Calculated properties

* P4/nmm Ta2Se(001) on F-43m GaSb(110): r2SCAN+rVV10 with HSE06 band edges (remark: this method failed a lab check: a barrier's change between two metals on one substrate) Schottky barrier height for electrons 0.156 eV, Schottky barrier height for holes 0.459 eV
* ScAlCO (space group P6₃mc), Hᵢ, optimal growth conditions for forming the defect: r2SCAN with HSE06 band edges formation energy E_f of the defect with charge +1 for a Fermi level at the top of the valence band 0.24 eV, formation energy E_f of the defect with charge -1 for a Fermi level at the top of the valence band 3.67 eV
* In₄(P₂S₆)₃ (space group P2₁/c), structure relaxed with r2SCAN+rVV10: DD-RSH-CAM with spin-orbit coupling computed minimum direct energy gap 3.11 eV
* HoPdBi (space group F-43m): r2SCAN root-mean-square displacement of Ho along one axis at 298 K 0.080 Å, root-mean-square displacement of Pd along one axis at 298 K 0.088 Å, root-mean-square displacement of Bi along one axis at 298 K 0.078 Å
* Mg₁₅Cu (space group P6̄m2): r2SCAN ħω_p 5.89 eV, root-mean-square Fermi velocity 8.99 ×10⁵ m/s, bulk resistivity × electron mean free path 13.8 ×10⁻¹⁶ Ω m², smallest principal plasma frequency 5.83 eV, max. plasma freq. 6.00 eV, ρ × λ (best axis) 13.2 ×10⁻¹⁶ Ω m²
* TiMo2TaSe8 (space group P-6m2): HSE06 density of electronic states g(E) within roughly 0.4 eV on either side of the Fermi level 0.199 states/eV per atom
* γ-Au₅Zn₈ (space group I4̄3m), (100) face, terminated by Au over 2 Zn and, on the other side, terminated by Au₂Zn₄ over Au₂Zn₄: r2SCAN average surface energy of the two slab faces 1.00 J/m^2, mean tensile surface stress averaged over in-plane directions 0.8 N/m
* Ba2Zn2O2TeSe (space group P3m1): r2SCAN rms vibrational amplitude of tellurium in the c direction at 298 K 0.099 Å, square root of the mean-square displacement (MSD) of Te along an axis normal to c at 298 K 0.101 Å, rms vibrational amplitude of selenium in the c direction at 298 K 0.098 Å, square root of the mean-square displacement (MSD) of Se along an axis normal to c at 298 K 0.098 Å